| Formula | Symmetry | Theory | States at the Fermi level per eV per atom of its element (Ru 4d) | States at the Fermi level per eV per atom of its element (Ir 5d) |
|---|---|---|---|---|
| Ir3Ru5 | Pmm2, #25 | r²SCAN | 0.74 | 0.76 |